crystal; space group; system; theory; remark; result
ZnHfN2; P3m1; temperature: 300, mass of: Hf, mass: 91.2; Boltzmann equation in r2SCAN, with Hf's mass set to 91.2; -; "orientation-averaged phonon thermal conductivity at room temperature from the Boltzmann transport equation using r²SCAN and a modified mass for one element 9.19 W m⁻¹ K⁻¹; r2SCAN Boltzmann-transport lattice thermal conductivity κl along the best-conducting direction at room temperature after mass substitution on one element 9.83 W m⁻¹ K⁻¹; minimum over directions of the lattice thermal conductivity κl at room temperature from r2SCAN Boltzmann transport with mass substitution on one element 7.90 W m⁻¹ K⁻¹; ratio of κph along the most conductive direction to that along the least conductive at room temperature with one element assigned a different mass (Boltzmann transport, r²SCAN meta-GGA) 1.24; κ_lat (avg., isotopically pure, 300 K, r2SCAN-BTE, mass of one element modified) 9.31 W m⁻¹ K⁻¹; mean relative phonon linewidth at room temperature (BTE, r2SCAN, one element's mass changed) 3.35 %"
AlHf4In; Cmmm, #65; -; DFT (PBEsol); -; volume 21 Å³/atom
Li4O5Te; P-1, #2; -; r2SCAN meta-GGA; -; "shear modulus G 59.5 GPa; E-modulus 144 GPa; Poisson's ratio 0.21; mass density 4.29 g/cm3; hydrostatic bulk modulus 81.0 GPa; universal anisotropy factor AU 1.7"
GaN/In0.1875Al0.25Ga0.5625N on GaN(10−10); -; -; HSE06 with spin–orbit coupling; -; "electron barrier from GaN into In0.1875Al0.25Ga0.5625N -0.210 eV; calculated energy gap of GaN 3.22 eV; calculated energy gap of In0.1875Al0.25Ga0.5625N 3.07 eV"
hcp cobalt metal; P63/mmc, #194; +4.5% shear strain between [1-100] and [0001]; r2SCAN meta-GGA; doubtful: the cells may differ in a second way, such as a distortion that only some of them made, so their differences needn't come from the stated change; lowest ω_opt(Γ) (< 0 if imaginary) 144.7 cm^-1
Pnma YF3(111) on Fm-3m Rh(110); -; -; r2SCAN+rVV10; this method missed its lab check; zero-frequency relative permittivity of the film in the normal direction 11.4
orthorhombic AlInN2(110) [wurtzite (10-10)] covered by orthorhombic TaVO5(100); -; -; r2SCAN+rVV10; -; "W_sep 0.77 J m⁻²; d_min (film–substrate) 1.84 Å; interfacial dipole shift 0.85 eV"
Co3Nb3Pt2; Pmm2, #25; -; DFT (PBEsol); -; volume 14 Å³/atom